Calculated properties

Formula  Symmetry  Theory  net magnetization [μB/atom]
rhombohedral Mg2Al3CrS8  R-3m, No. 166  r2SCAN meta-GGA  0.0